First-principles data

[DFT-r2SCAN] Hf3MoC4 in R-3m: principal component of the electric field gradient at the molybdenum site = -7.50 ×10²¹ V/m², η of the EFG at Mo = 0.00, Mo NQCC (absolute value) = 3.99 MHz, maximum molybdenum nuclear quadrupole resonance (NQR) frequency = 1.20 MHz
[DFT-r2SCAN] Tl2MnScO6 in P1: principal component of the electric field gradient at the manganese site = -2.04 ×10²¹ V/m², η of the EFG at Mn = 0.27, Mn NQCC (absolute value) = 16.3 MHz, maximum manganese nuclear quadrupole resonance (NQR) frequency = 4.82 MHz, principal component of the electric field gradient at the scandium site = -1.74 ×10²¹ V/m², η of the EFG at Sc = 0.42
[r2SCAN+U] (H3O)K2UO2(C2O4)2(HSeO3)·H2O in P-1: principal component of the electric field gradient at the uranium site = 110 ×10²¹ V/m², η of the EFG at U = 0.09, principal component of the electric field gradient at the selenium site = -36.7 ×10²¹ V/m², η of the EFG at Se = 0.25
[DFT-r2SCAN] Ti4TaC4 in I4/m: principal component of the electric field gradient at the titanium site = 2.44 ×10²¹ V/m², η of the EFG at Ti = 0.38, Ti NQCC (absolute value) = 14.6 MHz, maximum titanium nuclear quadrupole resonance (NQR) frequency = 3.08 MHz, principal component of the electric field gradient at the tantalum site = 63.4 ×10²¹ V/m², η of the EFG at Ta = 0.00
[DFT-r2SCAN] SrLa2MgRu in P4/mmm: principal component of the electric field gradient at the lanthanum site = 6.46 ×10²¹ V/m², η of the EFG at La = 0.78, La NQCC (absolute value) = 32.2 MHz, maximum lanthanum nuclear quadrupole resonance (NQR) frequency = 6.45 MHz, principal component of the electric field gradient at the magnesium site = -3.28 ×10²¹ V/m², η of the EFG at Mg = 0.00
[r2SCAN+rVV10] FrKI2 in R-3m: principal component of the electric field gradient at the iodine site = 0.049 ×10²¹ V/m², η of the EFG at I = 0.00, I NQCC (absolute value) = 0.811 MHz, maximum iodine nuclear quadrupole resonance (NQR) frequency = 0.243 MHz
[DFT-r2SCAN] PdZn2In in P6_3/mmc: principal component of the electric field gradient at the palladium site = -4.18 ×10²¹ V/m², η of the EFG at Pd = 0.00, Pd NQCC (absolute value) = 66.7 MHz, maximum palladium nuclear quadrupole resonance (NQR) frequency = 20.0 MHz, principal component of the electric field gradient at the zinc site = -3.81 ×10²¹ V/m², η of the EFG at Zn = 0.00
[DFT-r2SCAN] Ti5RuIr4 in P4/mmm: principal component of the electric field gradient at the ruthenium site = -3.23 ×10²¹ V/m², η of the EFG at Ru = 0.00, Ru NQCC (absolute value) = 35.9 MHz, maximum ruthenium nuclear quadrupole resonance (NQR) frequency = 10.8 MHz
[r2SCAN+U+rVV10] CsScVI6 in P312: principal component of the electric field gradient at the cesium site = -5.60 ×10²¹ V/m², η of the EFG at Cs = 0.00, Cs NQCC (absolute value) = 0.464 MHz, maximum cesium nuclear quadrupole resonance (NQR) frequency = 0.099 MHz, principal component of the electric field gradient at the scandium site = -0.011 ×10²¹ V/m², η of the EFG at Sc = 0.00
[DFT-r2SCAN] BaCuO2(O2) in P-1: principal component of the electric field gradient at the barium site = 12.3 ×10²¹ V/m², η of the EFG at Ba = 0.80, Ba NQCC (absolute value) = 70.3 MHz, maximum barium nuclear quadrupole resonance (NQR) frequency = 38.7 MHz, principal component of the electric field gradient at the copper site = -9.69 ×10²¹ V/m², η of the EFG at Cu = 0.82
[r2SCAN+rVV10] NaCeAgSe3 in P2_1/m: principal component of the electric field gradient at the sodium site = 0.36 ×10²¹ V/m², η of the EFG at Na = 0.18, Na NQCC (absolute value) = 0.915 MHz, maximum sodium nuclear quadrupole resonance (NQR) frequency = 0.460 MHz, principal component of the electric field gradient at the silver site = 2.50 ×10²¹ V/m², η of the EFG at Ag = 0.33
[DFT-r2SCAN] ScCuB4 in Pbam: principal component of the electric field gradient at the scandium site = -0.49 ×10²¹ V/m², η of the EFG at Sc = 0.23, Sc NQCC (absolute value) = 2.62 MHz, maximum scandium nuclear quadrupole resonance (NQR) frequency = 0.557 MHz, principal component of the electric field gradient at the copper site = 1.55 ×10²¹ V/m², η of the EFG at Cu = 0.09
[DFT-r2SCAN] SrYIr4 in F-43m: principal component of the electric field gradient at the strontium site = 0.00 ×10²¹ V/m², principal component of the electric field gradient at the yttrium site = 0.00 ×10²¹ V/m²
[DFT-r2SCAN] BaSrIn6 in Pmm2: principal component of the electric field gradient at the barium site = -3.96 ×10²¹ V/m², η of the EFG at Ba = 0.40, Ba NQCC (absolute value) = 22.6 MHz, maximum barium nuclear quadrupole resonance (NQR) frequency = 11.6 MHz, principal component of the electric field gradient at the strontium site = -1.41 ×10²¹ V/m², η of the EFG at Sr = 0.15
[DFT-r2SCAN] Nb2PdAl in P4/mmm: principal component of the electric field gradient at the niobium site = 5.59 ×10²¹ V/m², η of the EFG at Nb = 0.98, Nb NQCC (absolute value) = 43.3 MHz, maximum niobium nuclear quadrupole resonance (NQR) frequency = 6.62 MHz, principal component of the electric field gradient at the palladium site = -6.43 ×10²¹ V/m², η of the EFG at Pd = 0.00
[DFT-r2SCAN] MgGaCrS4 in Imma: principal component of the electric field gradient at the magnesium site = -0.064 ×10²¹ V/m², η of the EFG at Mg = 0.15, Mg NQCC (absolute value) = 0.307 MHz, maximum magnesium nuclear quadrupole resonance (NQR) frequency = 0.092 MHz, principal component of the electric field gradient at the gallium site = -1.01 ×10²¹ V/m², η of the EFG at Ga = 0.95
[DFT-r2SCAN] Y2MoO6 in C2/c: principal component of the electric field gradient at the molybdenum site = 8.97 ×10²¹ V/m², η of the EFG at Mo = 0.99, Mo NQCC (absolute value) = 4.77 MHz, maximum molybdenum nuclear quadrupole resonance (NQR) frequency = 1.26 MHz
[DFT-r2SCAN] HfCu12 in I4/mmm: principal component of the electric field gradient at the hafnium site = 0.13 ×10²¹ V/m², η of the EFG at Hf = 0.00, Hf NQCC (absolute value) = 10.5 MHz, maximum hafnium nuclear quadrupole resonance (NQR) frequency = 2.25 MHz
[r2SCAN+rVV10] Be(NH3)2Cl2 in P2_1/c: principal component of the electric field gradient at the beryllium site = -0.39 ×10²¹ V/m², η of the EFG at Be = 0.82, Be NQCC (absolute value) = 0.504 MHz, maximum beryllium nuclear quadrupole resonance (NQR) frequency = 0.279 MHz
[DFT-r2SCAN] Cs2AgCdF6 in I4/mmm: principal component of the electric field gradient at the cadmium site = -10.1 ×10²¹ V/m², η of the EFG at Cd = 0.00
[DFT-r2SCAN] Zr3PtS in Cmcm: principal component of the electric field gradient at the sulfur site = 1.40 ×10²¹ V/m², η of the EFG at S = 0.42, S NQCC (absolute value) = 2.35 MHz, maximum sulfur nuclear quadrupole resonance (NQR) frequency = 1.21 MHz
[r2SCAN+rVV10] InRhBr6 in C2: principal component of the electric field gradient at the indium site = 2.46 ×10²¹ V/m², η of the EFG at In = 0.26, In NQCC (absolute value) = 46.0 MHz, maximum indium nuclear quadrupole resonance (NQR) frequency = 7.62 MHz, principal component of the electric field gradient at the rhodium site = 0.81 ×10²¹ V/m², η of the EFG at Rh = 0.89
[DFT-r2SCAN] Ta2V3Pt in P63/mmc: principal component of the electric field gradient at the tantalum site = -3.04 ×10²¹ V/m², η of the EFG at Ta = 0.00, Ta NQCC (absolute value) = 233 MHz, maximum tantalum nuclear quadrupole resonance (NQR) frequency = 49.9 MHz, principal component of the electric field gradient at the vanadium site = -2.39 ×10²¹ V/m², η of the EFG at V = 0.16
[DFT-r2SCAN] GdCuS2 in P2_1/c: principal component of the electric field gradient at the gadolinium site = -10.1 ×10²¹ V/m², η of the EFG at Gd = 0.36, Gd NQCC (absolute value) = 310 MHz, maximum gadolinium nuclear quadrupole resonance (NQR) frequency = 158 MHz, principal component of the electric field gradient at the copper site = 1.43 ×10²¹ V/m², η of the EFG at Cu = 0.46
[DFT-r2SCAN] Ti2CoAl in I4/mmm: principal component of the electric field gradient at the cobalt site = 0.81 ×10²¹ V/m², η of the EFG at Co = 0.00, Co NQCC (absolute value) = 8.23 MHz, maximum cobalt nuclear quadrupole resonance (NQR) frequency = 1.76 MHz, principal component of the electric field gradient at the aluminum site = -0.02 ×10²¹ V/m²
[DFT-r2SCAN] Hf2FeB2 in P4/mbm: principal component of the electric field gradient at the hafnium site = -12.5 ×10²¹ V/m², η of the EFG at Hf = 0.63, Hf NQCC (absolute value) = 1020 MHz, maximum hafnium nuclear quadrupole resonance (NQR) frequency = 210 MHz, principal component of the electric field gradient at the iron site = 0.50 ×10²¹ V/m², η of the EFG at Fe = 0.21
[DFT-r2SCAN] Y2Ir4GaGe3 in P-4m2: principal component of the electric field gradient at the yttrium site = 3.08 ×10²¹ V/m², η of the EFG at Y = 0.20, principal component of the electric field gradient at the gallium site = -2.63 ×10²¹ V/m², η of the EFG at Ga = 0.00, Ga NQCC (absolute value) = 10.9 MHz, maximum gallium nuclear quadrupole resonance (NQR) frequency = 5.45 MHz
[r2SCAN+rVV10] UZr2Se6 in P-31m: principal component of the electric field gradient at the zirconium site = -0.40 ×10²¹ V/m², η of the EFG at Zr = 0.77, Zr NQCC (absolute value) = 1.70 MHz, maximum zirconium nuclear quadrupole resonance (NQR) frequency = 0.468 MHz, principal component of the electric field gradient at the selenium site = -3.15 ×10²¹ V/m², η of the EFG at Se = 0.03
[DFT-r2SCAN] Ca3Cu2Zn2Si4 in Immm: principal component of the electric field gradient at the copper site = 7.73 ×10²¹ V/m², η of the EFG at Cu = 0.21, Cu NQCC (absolute value) = 41.1 MHz, maximum copper nuclear quadrupole resonance (NQR) frequency = 20.7 MHz, principal component of the electric field gradient at the zinc site = -2.52 ×10²¹ V/m², η of the EFG at Zn = 0.12
[DFT-r2SCAN] Mg6AuGa2 in Immm: principal component of the electric field gradient at the gallium site = -0.76 ×10²¹ V/m², η of the EFG at Ga = 0.43, Ga NQCC (absolute value) = 3.14 MHz, maximum gallium nuclear quadrupole resonance (NQR) frequency = 1.62 MHz
[DFT-r2SCAN] RhAg7 in Fm-3m: principal component of the electric field gradient at the rhodium site = 0.00 ×10²¹ V/m²
[DFT-r2SCAN] YPdPtAl in P6_3mc: principal component of the electric field gradient at the aluminum site = 3.23 ×10²¹ V/m², η of the EFG at Al = 0.00, Al NQCC (absolute value) = 11.4 MHz, maximum aluminum nuclear quadrupole resonance (NQR) frequency = 3.43 MHz